DFT (r2SCAN) run on Ag8InSn2 (space group C2/m) finished: 5s orbital population per Sn atom (occupied states) = 1.7, centre of gravity of the occupied Sn 5s states with respect to the Fermi energy = -7.46 eV, 5p orbital population per Sn atom (occupied states) = 3.1, centre of gravity of the occupied Sn 5p states with respect to the Fermi energy = -3.04 eV
r2SCAN+U run on Li4Fe3Sb(PO4)4 (space group P1) finished: 3p orbital population per P atom (occupied states) = 1.1, centroid of the occupied P 3p PDOS (E_VBM = 0) = -6.96 eV, 2p orbital population per O atom (occupied states) = 5.1, centroid of the occupied O 2p PDOS (E_VBM = 0) = -4.71 eV
DFT (r2SCAN) run on Sr2Zn3Ge (space group Fmmm) finished: 3d orbital population per Zn atom (occupied states) = 10, centre of gravity of the occupied Zn 3d states with respect to the Fermi energy = -7.38 eV, 4s orbital population per Ge atom (occupied states) = 1.8, centre of gravity of the occupied Ge 4s states with respect to the Fermi energy = -8.18 eV, 4p orbital population per Ge atom (occupied states) = 4.3, centre of gravity of the occupied Ge 4p states with respect to the Fermi energy = -1.95 eV
DFT (r2SCAN) run on IrPt3 (space group P4/nmm) finished: 5d orbital population per Ir atom (occupied states) = 7.8, centre of gravity of the occupied Ir 5d states with respect to the Fermi energy = -3.96 eV, 5d orbital population per Pt atom (occupied states) = 8.9, centre of gravity of the occupied Pt 5d states with respect to the Fermi energy = -3.51 eV